MgScTi (P3m1, no. 156) by PET-MAD-S 1.6 (machine-learned potential) → frequency of the lowest Γ-point optical mode (negative values denote imaginary frequencies) 96.76 cm^-1
SrSi2 (P4332) by r2SCAN → rigidity modulus 35 GPa, Young's modulus (Y) 89 GPa